First-principles data

Compound	Space group	Theory	me* [m_e]
Pb2CaMoO6	C2/m	optB86b-vdW	0.79